r2SCAN+rVV10 predicts that a-Sb₃₀Ga₂₃Te₄₇ (remark: a learned potential made the glass) has an electronic dielectric constant of 17.6 and a static dielectric constant of 33.7.